First-principles data

Pt6CuSb (space group P4/mmm) by r2SCAN -> ε′(633 nm) -8.5, ε2 at 633 nm 38
Al4TaTi5 (space group P4/mmm, tetragonal) by r2SCAN -> ε′(633 nm) -1.8, ε2 at 633 nm 24
AuPd8Zn2 (space group C2/m, monoclinic) by r2SCAN -> ε′(633 nm) -10, ε2 at 633 nm 19
YMo2Ga2 (space group I4/mmm) by r2SCAN -> ε′(633 nm) 9.0, ε2 at 633 nm 27
BaSrMgNbO6 (space group F-43m) by r2SCAN -> ε′(633 nm) 2.6, ε2 at 633 nm 0.14
Co3Ga8Rh2 (space group Cmmm, orthorhombic) by r2SCAN -> ε′(633 nm) -5.1, ε2 at 633 nm 15
NiCu3Al6 (space group P3m1) by r2SCAN -> ε′(633 nm) 9.0, ε2 at 633 nm 24
AgBaZn2 (space group Cmcm, orthorhombic) by r2SCAN -> ε′(633 nm) -6.8, ε2 at 633 nm 13
AgLa2Pt (space group P2_1/m, monoclinic) by r2SCAN -> ε′(633 nm) -4.0, ε2 at 633 nm 11
Ag2Ga3 (space group P-3m1, trigonal) by r2SCAN -> ε′(633 nm) -20, ε2 at 633 nm 20
AsBiHg (space group Cmcm, orthorhombic) by r2SCAN+rVV10 -> ε′(633 nm) -32, ε2 at 633 nm 25
Nb5Pt (space group Cmmm, orthorhombic) by r2SCAN -> ε′(633 nm) -12, ε2 at 633 nm 34
AsLa4SbTe2 (space group P2/m, monoclinic) by r2SCAN+rVV10 -> ε′(633 nm) 8.4, ε2 at 633 nm 3.5
Hf2Sn (space group Pnma) by r2SCAN -> ε′(633 nm) 4.3, ε2 at 633 nm 23